DFT results

Within r2SCAN, TiTc3 [Fm-3m] is found to have a cell volume per atom of 14.5 A^3/atom.
InLuCsF$_7$ [P4mm, No. 99] was studied in r2SCAN, where its cell volume per atom equals 19.7 A^3/atom.